Within r2SCAN meta-GGA, the molybdenum cobalt boride MoCoB$_{3}$ [Cmcm] is found to have a resistivity–mean free path product along the worst axis of 21.3 ×10⁻¹⁶ Ω m². Within r2SCAN meta-GGA, YIr2P [I41/amd] is found to have a resistivity–mean free path product along the worst axis of 54.3 ×10⁻¹⁶ Ω m². Within r2SCAN meta-GGA, intermetallic La$_{2}$AuGa$_{12}$ [P4/nbm] is found to have a resistivity–mean free path product along the worst axis of 45.8 ×10⁻¹⁶ Ω m². Within r2SCAN meta-GGA, EuMn4Al8 [I4/mmm] is found to have a resistivity–mean free path product along the worst axis of 19.6 ×10⁻¹⁶ Ω m² and a spin polarization P of the electric current of 28 %. Within r2SCAN meta-GGA, BaSrAg10 [Pmmm] is found to have a resistivity–mean free path product along the worst axis of 20.5 ×10⁻¹⁶ Ω m². Within r2SCAN meta-GGA, intermetallic Ti$_{4}$RhZn [P4/mmm] is found to have a resistivity–mean free path product along the worst axis of 35.9 ×10⁻¹⁶ Ω m². Within r2SCAN meta-GGA, intermetallic Pu$_{3}$Pd$_{4}$ [R$\bar{3}$] is found to have a resistivity–mean free path product along the worst axis of 36.9 ×10⁻¹⁶ Ω m² and a spin polarization P of the electric current of -45 %. intermetallic LaPdCd [P$\bar{6}$2m] was studied in r2SCAN meta-GGA, where its resistivity–mean free path product along the worst axis equals 24.1 ×10⁻¹⁶ Ω m². Within r2SCAN meta-GGA, intermetallic Sr$_{2}$Rh$_{5}$Sn$_{4}$ [Fmmm] is found to have a resistivity–mean free path product along the worst axis of 53.1 ×10⁻¹⁶ Ω m². Within r2SCAN meta-GGA, the calcium copper gallium germanide CaCuGaGe$_{2}$ [I$\bar{4}$m2] is found to have a resistivity–mean free path product along the worst axis of 33.2 ×10⁻¹⁶ Ω m². intermetallic NbGa$_{2}$Al [I4/mmm] was studied in r2SCAN meta-GGA, where its resistivity–mean free path product along the worst axis equals 109 ×10⁻¹⁶ Ω m². Within r2SCAN meta-GGA, the lutetium copper germanide Lu$_{3}$Cu$_{4}$Ge$_{4}$ [Immm] is found to have a resistivity–mean free path product along the worst axis of 45.0 ×10⁻¹⁶ Ω m². Within r2SCAN meta-GGA, the barium palladium silicide BaPd$_{3}$Si$_{2}$ [P6/mmm] is found to have a resistivity–mean free path product along the worst axis of 16.1 ×10⁻¹⁶ Ω m². Within r2SCAN meta-GGA, the lithium barium copper arsenide LiBaCuAs$_{2}$ [I$\bar{4}$m2] is found to have a resistivity–mean free path product along the worst axis of 120 ×10⁻¹⁶ Ω m². Within r2SCAN meta-GGA, Ba2LaPt4Sn3 [P-4m2] is found to have a resistivity–mean free path product along the worst axis of 58.4 ×10⁻¹⁶ Ω m². the erbium rhodium silicide Er$_{2}$RhSi$_{3}$ [P6$_{3}$/mmc] was studied in r2SCAN meta-GGA, where its resistivity–mean free path product along the worst axis equals 34.7 ×10⁻¹⁶ Ω m². intermetallic Ta$_{5}$W$_{4}$ [I4/mmm] was studied in r2SCAN meta-GGA, where its resistivity–mean free path product along the worst axis equals 10.5 ×10⁻¹⁶ Ω m². Within r2SCAN meta-GGA, Sc3CBi [Cmcm] is found to have a resistivity–mean free path product along the worst axis of 79.5 ×10⁻¹⁶ Ω m². the actinium thorium phosphide Ac$_{4}$ThP$_{5}$ [I4/m] was studied in r2SCAN+rVV10, where its resistivity–mean free path product along the worst axis equals 42.4 ×10⁻¹⁶ Ω m². Within r2SCAN meta-GGA, intermetallic SrPd$_{2}$Ga$_{3}$ [P6/mmm] is found to have a resistivity–mean free path product along the worst axis of 12.5 ×10⁻¹⁶ Ω m². Within r2SCAN meta-GGA, intermetallic Hf$_{4}$NiGa [I422] is found to have a resistivity–mean free path product along the worst axis of 23.6 ×10⁻¹⁶ Ω m². Within r2SCAN meta-GGA, the chromium gallium carbide Cr$_{3}$GaC$_{2}$ [P6$_{3}$/mmc] is found to have a resistivity–mean free path product along the worst axis of 30.4 ×10⁻¹⁶ Ω m² and a spin polarization P of the electric current of 41 %. Within r2SCAN meta-GGA, TiRu3P2 [Pmc21] is found to have a resistivity–mean free path product along the worst axis of 65.8 ×10⁻¹⁶ Ω m². Within r2SCAN meta-GGA, MgPdPt [Pnma] is found to have a resistivity–mean free path product along the worst axis of 18.9 ×10⁻¹⁶ Ω m².